When Ru2AuAl3 [P4/mmm] is calculated with PET-OMat-S (machine-learned potential), the unit-cell volume (6 atoms) is 86.15 Å³. We ran MS1 on Cr3Si-type Nb3Al and found that its volume of the conventional unit cell (Z = 2) is 138.2 Å³. We ran optB86b-vdW on ordered PtGe0.5Si0.5 [P21/m] and found that its volume of the conventional unit cell (8 atoms) is 128.2 Å³ and its volume per atom is 16.03 Å³. We ran r2SCAN meta-GGA on Na2GaIO6 [P21/c] and found that its unit cell volume is 212.0 Å³, its number of atoms in the cell is 20 and its volume per atom is 10.60 Å³.